Crystal, Symmetry, Theory, Remark, Result
Cu1 Ge1 P1 Te1, R3m, r²SCAN+SOC, -, volume of the conventional unit cell (hexagonal axes) 277.4 Å³; number of formula units Z 3; volume per atom 23.12 Å³
wurtsalt ZnZrN2, P3m1, r2SCAN, -, volume of the conventional unit cell 49.20 Å³; number of atoms in the cell 4
Pb2CuIn3Se7 (lead copper indium selenide), Cm, r2SCAN, -, volume of the conventional unit cell 666.1 Å³; number of atoms in the cell 26
c-BN, -, vdW-DF-cx, -, volume of the conventional unit cell 47.44 Å³; number of atoms in the cell 8
TaCu5 intermetallic, P-62m, PBEsol, -, volume of the conventional unit cell 74.90 Å³; number of atoms in the cell 6
Ca2PbI6, P-31m, MACE-MPA-0+D3(BJ) (machine-learned potential), -, volume of the conventional unit cell (Z = 1) 371.0 Å³
C1 La3 S2, I4/mmm, r²SCAN+rVV10, -, volume of the conventional unit cell 289.8 Å³; number of atoms in the cell 12
MnNi5Ga4 intermetallic, P4/mmm, HSE06, doubtful, volume of the conventional unit cell 122.8 Å³; number of formula units Z 1
YMnNbO6 (yttrium manganese niobium oxide), Cm, r2SCAN, -, volume of the conventional unit cell 225.0 Å³; number of atoms in the cell 18
ilmenite NiTiO3, -, r2SCAN, -, "volume of the conventional unit cell (hexagonal axes, 30 atoms) 300.0 Å³; volume per atom 10.00 Å³"
Al1 As1 In2 Sb2, Cm, PET-MAD-S 1.6 (machine-learned potential), -, volume of the conventional unit cell 368.8 Å³; number of formula units Z 2
Rb2LaZn3F12 (rubidium lanthanum zinc fluoride), R-3m, r2SCAN, -, "volume of the conventional unit cell (hexagonal axes, Z = 3) 817.0 Å³"
GaN (gallium nitride), P42/mnm, vdW-DF3-opt2, -, volume of the conventional unit cell 96.55 Å³; number of atoms in the cell 8
Mo2NbTe6 (molybdenum niobium telluride), C2/m, r²SCAN+rVV10, -, volume of the conventional unit cell (Z = 2) 479.8 Å³
CsKWBr6 (cesium potassium tungsten bromide), F-43m, LDA+U, -, volume of the conventional unit cell (36 atoms) 1036 Å³
half-Heusler YPdSb, -, LDA, -, volume of the conventional unit cell (12 atoms) 271.0 Å³
In3P2As, Cc, GFN1-xTB (tight binding), -, volume of the conventional unit cell (24 atoms) 648.5 Å³
Pb3SnBr8 (lead tin bromide), R-3m, r²SCAN+rVV10, -, "volume of the conventional unit cell (hexagonal axes, Z = 3) 1255 Å³; volume per atom 34.86 Å³"
Ge2 O6 Zr1, C222, r2SCAN, -, volume of the conventional unit cell (18 atoms) 353.4 Å³; volume per atom 19.63 Å³
TlCuHfS3 (thallium copper hafnium sulfide), Cmcm, r2SCAN, -, volume of the conventional unit cell (Z = 4) 515.0 Å³; volume per atom 21.46 Å³
zinc-blende MgO, -, PBEsol+U, -, volume of the conventional unit cell (8 atoms) 95.73 Å³; volume per atom 11.97 Å³
Cd2 O1 Se1, P4/nmm, r2SCAN, -, volume of the conventional unit cell 152.1 Å³; number of atoms in the cell 8; volume per atom 19.01 Å³
Ac3 S2 Si1, Pmma, r2SCAN, -, volume of the conventional unit cell (Z = 4) 736.3 Å³
Nb4NiP, P4/mcc, PBE, -, volume of the conventional unit cell (12 atoms) 190.3 Å³; volume per atom 15.86 Å³
Al3 As2 Sb1, P3m1, PBE, -, volume of the conventional unit cell (6 atoms) 154.2 Å³
NpP (neptunium phosphide), P63/mmc, r2SCAN, doubtful: it relaxed to a cell whose proportions differ from the given one's by over 8%, volume of the conventional unit cell (4 atoms) 99.77 Å³; volume per atom 24.94 Å³
Al4SnSb (aluminum tin antimonide), P4/mmm, HISS+SOC, -, volume of the conventional unit cell 137.2 Å³; number of formula units Z 1; volume per atom 22.87 Å³
Mn7Cr intermetallic, I4/mmm, PBEsol, -, volume of the conventional unit cell (16 atoms) 169.8 Å³
HfMoN2 (hafnium molybdenum nitride), Pnma, PBEsol, -, volume of the conventional unit cell (Z = 4) 170.3 Å³
Cd1 K2 Se4 Si1, I-42m, PET-MAD-S 1.6 (machine-learned potential), -, volume of the conventional unit cell (16 atoms) 515.9 Å³
TiNb5Fe4Pd2, I4/mmm, GAM, -, volume of the conventional unit cell 354.3 Å³; number of atoms in the cell 24
Li4NbO4 (lithium niobium oxide), I4/m, MACE-MPA-0 (machine-learned potential), -, volume of the conventional unit cell 197.2 Å³; number of formula units Z 2